First-principles data

HSE06 run on V₇Cr (I4/mmm), under biaxial strain of -1.5% in the (001) plane finished: calculated electronic band gap = 0.0 eV
PBEsol run on Sc6WO12 (R-3), at 1.5 GPa (remark: doubtful) finished: average electron effective mass = 3.98 mₑ
r2SCAN+rVV10 run on CaAgAs(101̄0)/GaSb(111)A junction finished: work of separation = 1.29 J/m², d_min (film–substrate) = 2.44 angstrom, dipole potential step across the interface = -0.642 eV
r2SCAN with HSE06 band edges run on CdZn4S5 (P3m1), interstitial Zn, in the growth that favours it most (remark: further charges may be stable) finished: formation energy E_f of the defect with charge +2 for a Fermi level at the top of the valence band = -0.34 eV, formation energy E_f of the defect with charge +1 for a Fermi level at the top of the valence band = 1.23 eV, formation energy E_f of the defect with charge 0 for a Fermi level at the top of the valence band = 3.00 eV
r2SCAN+rVV10 run on Cs₃K₂AgBi₂ (R3̄m) finished: EFG tensor eigenvalue Vzz for Bi = 22.6 ×10²¹ V/m², quadrupole asymmetry parameter for bismuth = 0.00, Bi quadrupolar coupling magnitude = 230 MHz, highest ν_NQR(Bi) = 38.4 MHz
PBEsol run on CdSb₂ (P3̄m1), (0001)-oriented surface, slab thickness = 16.4 Å finished: DOS near EF (about ±0.2 eV) = 0.518 states/eV per atom
LAK run on Cd3HgS3Se (P4/mmm) finished: reflectivity at 589 nm = 28.32 %, refractive index at 589 nm = 3.251, refractive index at 193 nm = 1.390, extinction coefficient κ (λ = 193 nm) = 1.669
LDA run on LaRu2SiAs (I4mm), at 4 GPa finished: V/N = 17 Å3/atom